{"formula": "Mg2Co3Si", "sg": "#166", "case": "(11-23) facet", "xc": "DFT-r2SCAN", "surface energy [J/m2]": 1.84}
{"formula": "SmPd2Al3", "sg": "P6/mmm", "case": "(30-31) surface", "xc": "DFT-r2SCAN", "surface energy [J/m2]": 1.58}
{"formula": "MoFe2 Laves phase", "sg": "#194", "case": "(0001) facet, half a plane of Fe termination above Mo", "xc": "DFT-r2SCAN", "surface energy [J/m2]": 2.92}
{"formula": "Sr2Sn(OH)8", "sg": "P21/c", "case": "(001) surface, ending in half a plane of O4H2 over 2 H", "xc": "DFT-r2SCAN", "surface energy [J/m2]": 0.71}
{"formula": "Rb2K3Ag4TbCu4F32", "sg": "#75", "case": "(101) facet", "xc": "DFT-r2SCAN", "remark": "perhaps lowered by a distortion", "surface energy [J/m2]": 0.31}
{"formula": "Be11Al2Si11P24", "sg": "#5", "case": "(001) facet", "xc": "DFT-r2SCAN", "surface energy [J/m2]": 1.17}
{"formula": "Ra2MgF6", "sg": "#139", "case": "(100) facet, 4.1 Å thick film", "xc": "DFT-PBEsol", "surface energy [J/m2]": 0.38}
{"formula": "brownmillerite-type Sr2MnGaO5", "case": "(411) facet", "xc": "DFT-r2SCAN", "surface energy [J/m2]": 1.31}
{"formula": "CdS", "sg": "#160", "case": "(11-20) facet, 8.2 Å thick film", "xc": "DFT-HSE06", "surface energy [J/m2]": 0.37}
{"formula": "VCo3Pd2", "sg": "#12", "case": "(010) facet", "xc": "DFT-r2SCAN", "surface energy [J/m2]": 1.81}
{"formula": "AgSn5", "sg": "#65", "case": "(010) facet, 14.7 Å thick film", "xc": "DFT-PBEsol", "surface energy [J/m2]": 0.42}
{"formula": "Nb6O", "sg": "#70", "case": "(110) facet", "xc": "DFT-r2SCAN", "surface energy [J/m2]": 2.41}
{"formula": "AlSi2As", "sg": "#160", "case": "(11-23) facet", "xc": "DFT-r2SCAN", "remark": "may be polar", "surface energy [J/m2]": 1.31}
{"formula": "Ta2AlO6", "sg": "#136", "case": "(100) facet, 4.6 Å thick film", "xc": "r2SCAN+rVV10", "surface energy [J/m2]": 1.60}
{"formula": "AuGaTeSe", "sg": "Cc", "case": "(110) surface", "xc": "r2SCAN+rVV10", "surface energy [J/m2]": 0.48}
{"formula": "ordered Bi2Se1.5S1.5", "sg": "#26", "case": "(010) facet", "xc": "r2SCAN+rVV10", "surface energy [J/m2]": 0.47}
{"formula": "Gd2Zn(SO4)2(TeO3)2", "sg": "#2", "case": "(001) facet, Gd termination above O", "xc": "DFT-r2SCAN", "surface energy [J/m2]": 0.76}
{"formula": "Nb3Ru4Zn", "sg": "#123", "case": "(102) facet", "xc": "DFT-r2SCAN", "surface energy [J/m2]": 2.60}
{"formula": "Ti2O(PO4)2", "sg": "P-1", "case": "(100) surface, ending in O over O", "xc": "DFT-r2SCAN", "surface energy [J/m2]": 0.70}
{"formula": "LiHoGe", "sg": "#189", "case": "(20-21) facet", "xc": "DFT-r2SCAN", "surface energy [J/m2]": 1.24}
{"formula": "Ho2Mg3Ni2", "sg": "#65", "case": "(111) facet, spin-restricted", "xc": "DFT-r2SCAN", "surface energy [J/m2]": 1.03}
{"formula": "Ba3Sb2S7", "sg": "#15", "case": "(010) facet", "xc": "r2SCAN+rVV10", "surface energy [J/m2]": 0.40}
{"formula": "Ba6PtRu2O12Cl2", "sg": "#164", "case": "(10-10) facet, Ba3OCl termination above O", "xc": "DFT-r2SCAN", "surface energy [J/m2]": 0.61}
{"formula": "LaCoN3", "sg": "C2/m", "case": "(11-2) surface, no spin", "xc": "DFT-r2SCAN", "surface energy [J/m2]": 0.61}